{"compound": "ZrMnIrGe", "space_group": "F-43m", "method": "PBEsol", "cell volume V (Z = 4) [Å³]": 233.2}
{"compound": "tetragonal Al₉Fe₂Y", "space_group": "I4₁/amd, no. 141", "method": "r2SCAN", "cell volume V [Å³]": 751.7, "number of formula units Z": 4}